Computed values

orthorhombic Au1 Pt3 Ru2 V2 in Fmmm was studied in DFT (PBEsol), where its volume of the unit cell equals 454.0 Å³, its number of formula units Z equals 4 and its volume per atom equals 14.19 Å³.

Within DFT (PBEsol), BaPtCd3 in I4mm is found to have a volume of the unit cell (Z = 2) of 250.0 Å³.

Within DFT (PBEsol), Co2Pt5Ni3 in C2/m is found to have a volume of the unit cell of 257.6 Å³, a number of formula units Z of 2 and a volume per atom of 12.88 Å³.

Within r2SCAN+rVV10, YIG (Y3Fe5O12) is found to have a volume of the unit cell (Z = 8) of 1869 Å³ and a volume per atom of 11.68 Å³.

Within PET-OMat-S (machine-learned potential), monoclinic Al3 Cu7 in Cm is found to have a volume of the unit cell (Z = 2) of 255.0 Å³ and a volume per atom of 12.75 Å³.

hexagonal Fe3 Ir1 Nb2 in P63/mmc was studied in r2SCAN meta-GGA, where its volume of the unit cell equals 171.5 Å³ and its number of formula units Z equals 2.

In2SbAs in P-4m2 was studied in DFT (PBE), where its volume of the unit cell (4 atoms) equals 131.8 Å³.

orthorhombic As2 Se4 Si1 in Pccm was studied in rev-vdW-DF2, where its volume of the unit cell equals 373.4 Å³ and its number of atoms in the cell equals 14.